Computed values

1. Zn$_2$Mg$_2$S$_3$Te (P3m1, trigonal): DFT (LDA) unit-cell volume 178.8 Å³, number of formula units Z 1
2. orthorhombic TaLaO$_4$: DFT-PBEsol unit-cell volume (Z = 4) 323.7 Å³
3. intermetallic MgScRhSn (F-43m, cubic): DFT-r2SCAN unit-cell volume 296.3 Å³, number of formula units Z 4
4. Li3ScBi2 (C2/m): DFT-PBEsol unit-cell volume 245.4 Å³, number of formula units Z 2, volume per atom 20.45 Å³
5. GeSi$_2$O$_6$ (C2/c, monoclinic): MACE-MPA-0 (machine-learned potential) unit-cell volume 541.1 Å³, number of formula units Z 4, volume per atom 15.03 Å³
6. yttrium nickel phosphide (YNi$_2$P$_2$) (I4/mmm, tetragonal): DFT-PBEsol unit-cell volume (10 atoms) 136.4 Å³, volume per atom 13.64 Å³
7. ZnAsP (P3m1, trigonal): DFT-HSE06 unit-cell volume (3 atoms) 52.61 Å³
8. Ni15Zn12Al2As2 (R-3m): DFT-r2SCAN unit-cell volume (hexagonal axes, 93 atoms) 1160 Å³, volume per atom 12.47 Å³
9. intermetallic Ti$_6$CoGa$_2$ (P-62m, hexagonal): DFT-r2SCAN unit-cell volume (9 atoms) 142.2 Å³, volume per atom 15.80 Å³
10. ramsdellite TiO2 (Pnma): rigid-ion Morse (force field) unit-cell volume 136.4 Å³, number of formula units Z 4
11. SrBa$_3$SSe$_3$ (Pmmm, orthorhombic): DFT-PBEsol unit-cell volume 263.5 Å³, number of atoms in the cell 8
12. HfTaCN (P4/mmm): DFT-PBEsol unit-cell volume 44.65 Å³, number of atoms in the cell 4
13. rubidium lanthanum bismuth sulfide (Rb$_2$LaBiS$_4$) (P2/m, monoclinic): DFT (LDA) unit-cell volume (Z = 1) 224.9 Å³
14. InCuSiSe$_4$ (I-4, tetragonal): DFT-r2SCAN unit-cell volume 352.8 Å³, number of atoms in the cell 14, volume per atom 25.20 Å³
15. RhAuPb4 (I422): PET-OMat-S (machine-learned potential) unit-cell volume 296.2 Å³, number of atoms in the cell 12
16. titanium vanadium oxide (TiVO$_3$) (R3c, rhombohedral): r2SCAN+U+rVV10 unit-cell volume (hexagonal axes, 30 atoms) 309.6 Å³, volume per atom 10.32 Å³